r2SCAN gives Fe2 Ga4 Ge1 Zn1 (Pnnm) a bulk modulus of 117 GPa.
r2SCAN gives Ba5Ir2O9 (P321) (at 600 K) a lattice thermal conductivity (a) of 0.96 W/(m K), a lattice thermal conductivity (b) of 0.96 W/(m K) and a lattice thermal conductivity (c) of 1.4 W/(m K).
r2SCAN predicts that Ag2 In1 Se6 Sr2 Y1 (Cm) (remark: doubtful) has a long-wavelength refractive index (mean over directions) of 2.785.
r2SCAN+U+rVV10 gives Br7 Tl4 V1 (C2/m) a Neel temperature of 5.8 K, a mean field temperature of 38 K, a Curie Weiss temperature of -38 K, a magnon bandwidth of 9.8 meV and a fastest magnon speed of 7.6 km/s.
r2SCAN gives the (110) surface of CoSbS (P213) (ending in CoSbS over Co, from the bulk band edges) a surface electron affinity of 4.65 eV.
r2SCAN shifted to the HSE06 gap gives Nd(S2O7)(HSO4) (P21/c) a refractive index at long wavelengths of 1.59, an electronic permittivity of 2.53, a refractive index at 589 nm of 1.60, a birefringence at long wavelengths of 0.012, a birefringence at 589 nm of 0.012 and a Abbe number of 72.
HSE06 predicts that KLuS2 (P63/mmc) has a calculated smallest direct gap of 4.262 eV and a hole mass (harmonic mean over directions) of 0.605 m_e.
r2SCAN gives arsenopyrite-type RuSbS an elastic constant (C46) of -22.2 GPa.
r2SCAN+rVV10 gives K3 Np1 S6 Sr2 (C2/m) a nearest neighbours (Np–S) of 2.64 Å, a nearest neighbours (Sr–S) of 2.97 Å and a nearest neighbours (K–S) of 3.12 Å.
r2SCAN gives Pd15 Se32 Ta1 (P1) a bulk modulus of 39 GPa.
r2SCAN gives Cd1 Mg1 O4 Zn2 (I-42m) a rms displacement at 298 K (Mg, c) of 0.092 Å, a rms displacement at 298 K (Mg, perpendicular to c) of 0.085 Å, a rms displacement at 298 K (Cd, c) of 0.111 Å, a rms displacement at 298 K (Cd, perpendicular to c) of 0.095 Å, a rms displacement at 298 K (Zn, c) of 0.098 Å and a rms displacement at 298 K (Zn, perpendicular to c) of 0.090 Å.
r2SCAN gives Ba4 Nb2 O12 W1 (R3m) a strongest infrared line of 61 cm-1, a strongest infrared line's intensity of 6488 km/mol, a total infrared intensity of 23815 km/mol and a highest polar longitudinal frequency of 877 cm-1.
PBEsol predicts that C4 Si2 Ta1 W1 (P3m1) has a volume of 11.7 Å³/atom.
r2SCAN predicts that C3 N1 Se4 Y8 (R-3m) has a unscreened plasma energy of free electrons of 2.93 eV, a least unscreened plasma energy over polarisations of 2.59 eV, a lowest plasmon of 0.99 eV, a width of clear window above plasmon of 0.42 eV, a sunlight absorbed by an opaque piece of 69 % and a daylight through a 10 nm film of 51 %.
r2SCAN and r2SCAN+rVV10 predicts that Cs1 Se3 Sn1 (P-1) has a static dielectric constant of 10.1.
r2SCAN+rVV10 gives glassy SnO2–Ga2O3–WO3 (61.5 mol% SnO2, 18.3 mol% Ga2O3, 20.1 mol% WO3) (remark: a learned potential made the glass; this method failed its lab check; its conductivities tend to be low) a Allen-Feldman thermal conductivity (600 K) of 0.857 W/(m K).